Computed values

| crystal | symmetry | system | theory | remark | result |
|---|---|---|---|---|---|
| m-gallium monotelluride | - | - | r2SCAN+rVV10 | - | net moment 0.00 μB/atom |
| RhAu3Sn4 | #164 | - | r2SCAN+rVV10, from the optical spectrum | - | plasma energy of the free electrons 6.37 eV |
| CaNi2Ge2 | I4/mmm | - | GGA-PBEsol | - | lowest optical phonon at the zone centre (negative if imaginary) 84.83 cm⁻¹ |
| Rb3Ge2I2Br5 | Fmm2 | - | r2SCAN+rVV10 | - | net moment 0.00 μB/atom |
| beta-gallium monosulfide | #194 | ultrathin sheet, layer number N = 1 | r2SCAN+D3(BJ) | - | cleavage energy 0.26 J/m2 |
| Hg9Te7 | #156 | - | r²SCAN | - | calculated band gap 0.00 eV |
| Rb2Sr2Ir2O9 | #187 | - | r²SCAN | the magnetic order is undecided | largest atomic moment 0.99 μB; magnetisation 0.00 T |
| CaPd2Si2 | #139 | - | r²SCAN | - | volume 17.4 Å³/atom |
| Be5Pd | F-43m | - | DFT-LDA | - | Poisson's ratio (Hill average) 0.155; longitudinal speed of sound in a polycrystal 8.548 km/s; transverse speed of sound in a polycrystal 5.462 km/s; elastic Debye temperature 874.1 K |
| SrP2N4 | #182 | - | r²SCAN | - | net moment 0.00 μB/atom |
| Cu2HgS3 | #44 | - | r²SCAN | - | least plasma energy over polarisations 2.81 eV; share of sunlight that a flat surface absorbs 46 %; transmittance of daylight through a film 200 nm thick 15 % |
| In2AlN2As | #119 | - | GGA-PBEsol | - | elastic constant C33 111.6 GPa; elastic constant C44 26.70 GPa; Poisson's ratio (Hill average) 0.379; Vickers hardness (empirical estimate) 4.384 GPa; longitudinal speed of sound in a polycrystal 5.011 km/s; transverse speed of sound in a polycrystal 2.212 km/s |